r²SCAN gives amorphous Al72B28 oxide (remark: a learned potential made the glass) a static dielectric constant of 6.832. r²SCAN gives non-crystalline Sn0.67Al0.33O1.83 (remark: a learned potential made the glass) a static dielectric constant of 13.473.